Computed values

- tetragonal CaTiO3 (space group I4/mcm): r²SCAN conventional cell volume 225.0 Å³, number of atoms in the cell 20